{"formula": "orthorhombic IrNi6Ag5", "sg": "Immm", "xc": "DFT-r2SCAN", "remark": "doubtful", "cell volume V (Z = 2) [Å³]": 327.4}
{"formula": "hexagonal Pd2Si (palladium silicide)", "sg": "P63/mmc", "xc": "DFT-PBEsol", "cell volume V (Z = 2) [Å³]": 83.25, "volume per atom [Å³]": 13.87}
{"formula": "monoclinic La2HgO4", "sg": "C2/m", "xc": "DFT-r2SCAN", "conventional cell volume (28 atoms) [Å³]": 495.3}
{"formula": "trigonal Pb3Sn3SSe5", "sg": "P3m1", "xc": "DFT-HSE06", "volume of the unit cell [Å³]": 335.6, "number of atoms in the cell": 12}
{"formula": "rhombohedral CsTl2BiF6", "sg": "R3", "xc": "PET-MAD-S 1.6 (machine-learned potential)", "volume of the unit cell (hexagonal axes) [Å³]": 666.1, "number of atoms in the cell": 30}
{"formula": "Cs4Na4Tl4BiSb3", "sg": "R3m", "xc": "PET-MAD-S 1.6 (machine-learned potential)", "unit cell volume (hexagonal axes, Z = 3) [Å³]": 1902}
{"formula": "monoclinic CdSnP2Se6", "sg": "P21", "xc": "DFT-r2SCAN", "volume of the unit cell [Å³]": 543.4, "number of atoms in the cell": 20, "volume per atom [Å³]": 27.17}
{"formula": "tetragonal ZrO2 (zirconia)", "sg": "P42/nmc", "xc": "PET-MAD-S 1.6 (machine-learned potential)", "unit cell volume (Z = 2) [Å³]": 67.85, "volume per atom [Å³]": 11.31}